We ran r²SCAN on NbSiAs [P4/nmm] and found that its net moment per formula unit is 0.00 μB.
We ran r²SCAN on MoFeSi [Pnma] and found that its total magnetic moment is 0.00 μB/formula unit.
We ran r²SCAN on W2MnSe4Te2 [P3m1] (remark: not the ground state) and found that its total spin moment per formula unit is 3.01 μB.
When CsLuHf2O6 [R-3] is calculated with r²SCAN, the net magnetic moment per formula unit is 0.00 μB.